| formula | space group | theory | result |
|---|---|---|---|
| SiGe | Cm | PET-OMAD-S (machine-learned potential) | unit cell volume 424.5 Å³; number of formula units Z 10; volume per atom 21.22 Å³ |
| NbVCo6 | P-6m2 | DFT-PBEsol | unit cell volume (Z = 1) 87.79 Å³ |
| rhombohedral MgSeTe4Zn4 | R3m | DFT (r2SCAN) | unit cell volume (hexagonal axes) 850.4 Å³; number of formula units Z 3 |
| Ba2SnO4 | Pbam | HSE12 | unit cell volume 232.8 Å³; number of formula units Z 2 |
| monoclinic La4N2Se3 | C2/c | hybrid DFT (HSE06) | unit cell volume (36 atoms) 914.3 Å³; volume per atom 25.40 Å³ |
| Sm3Co8Sn4 | P63mc | DFT-PBE | unit cell volume 525.3 Å³; number of formula units Z 2; volume per atom 17.51 Å³ |
| cubic Cs2F6InRb | Fm-3m | PET-OMAD-S (machine-learned potential) | unit cell volume (Z = 4) 840.7 Å³; volume per atom 21.02 Å³ |
| cubic Cu4SnSr | F-43m | DFT-PBEsol | unit cell volume 389.0 Å³; number of atoms in the cell 24; volume per atom 16.21 Å³ |
| rhombohedral CuGa4MnSe8 | R3m | DFT-PBEsol | unit cell volume (hexagonal axes) 880.4 Å³; number of atoms in the cell 42 |
| Nb2O5 | P2/m | DFT (r2SCAN) | unit cell volume (28 atoms) 342.7 Å³ |
| MoPtNi2 | I-4m2 | DFT-PBEsol | unit cell volume 101.3 Å³; number of atoms in the cell 8; volume per atom 12.67 Å³ |
| rhombohedral GaIn3O6 | R3 | SevenNet-l3i5+D3(BJ) (machine-learned potential) | unit cell volume (hexagonal axes) 365.5 Å³; number of formula units Z 3 |
| monoclinic Pt2Se3Te3Zr | Cm | r2SCAN+D3(BJ) | unit cell volume (Z = 2) 439.0 Å³ |
| Bi2Sb2Se3Te3 | Pm | PET-MAD-S 1.6+D3(BJ) (machine-learned potential) | unit cell volume (10 atoms) 309.9 Å³; volume per atom 30.99 Å³ |
| rhombohedral AuLa2Rh | R3m | hybrid DFT (HSE06) | unit cell volume (hexagonal axes, 12 atoms) 335.8 Å³ |
| rhombohedral Se4Sn5Te | R-3m | hybrid DFT (HSE06) | unit cell volume (hexagonal axes) 843.6 Å³; number of formula units Z 3; volume per atom 28.12 Å³ |